First-principles data

Formula & Space group & Method & Result \\
\hline
Bi6GeSe10 & R-3m & HSE06+SOC & undoped conductivity σ divided by scattering time τ at 300 K 0.018 ×10¹⁸ per Ω m s; undoped conductivity σ divided by scattering time τ at 600 K 0.28 ×10¹⁸ per Ω m s; undoped conductivity σ divided by scattering time τ at 900 K 1.0 ×10¹⁸ per Ω m s \\
rhombohedral Cl18 K2 Nb6 Y1 & R$\bar{3}$ & r²SCAN & average volume per atom 24.0 Å^3/atom \\
GdNi3 & R-3m & r²SCAN & crystal density 9.70 g cm⁻³; energy relative to competing phases -4 meV per atom; cohesive energy (E$_{coh}$) 4.82 eV atom⁻¹; Fermi-level density of states 0.73 per eV per atom \\
Ca5Cd3Br16 & Cm & r²SCAN+rVV10 & E_above_hull 17 meV per atom; cohesive energy (E$_{coh}$) 3.43 eV atom⁻¹; crystal density 4.00 g cm⁻³ \\
BaBeUS4 & P21/m & r²SCAN & spontaneous magnetization 0.14 T \\
BaSn3 & P63/mmc & r²SCAN & modulus of rigidity (G) 15.6 GPa; tensile modulus 40.4 GPa; Poisson's ratio (μ) 0.30; crystal density 6.34 g cm⁻³; inverse volume compressibility 32.9 GPa; universal elastic anisotropy (A$_U$) 0.06 \\
hexagonal Li1 P1 Sr1 & P6$_3$/mmc & DFT-LDA & average volume per atom 20.7 Å^3/atom \\
RbK(OH)Cl & P21/m & r²SCAN & average volume per atom 22.4 Å^3/atom \\